{"compound": "AlIn₃Ir₂Ca₂", "space_group": "Cm, #8", "method": "r²SCAN", "bandwidth of hyperbolic dispersion [eV]": 0.00, "average interband ε₂ between 800 and 2500 nm": 28}
{"compound": "CeCoGe3", "space_group": "I4mm", "system": "+1% uniaxial strain along [100]", "method": "r²SCAN", "remark": "doubtful", "D(E) averaged from about 0.2 eV below to about 0.2 eV above EF [states/eV per atom]": 0.975}
{"compound": "Al₂La₈Ge", "space_group": "C2/m, #12", "system": "(001)-oriented surface, d_slab = 20.1 Å", "method": "HISS", "computed band gap [eV]": 0.00}
{"compound": "HgCu₂GeTe₂Se₂", "space_group": "C2, #5", "system": "Cu vacancy", "method": "HSE06", "trap level Et − Ev (0/-) [eV]": 0.06, "trap depth Ec − Et (0/-) [eV]": 0.36}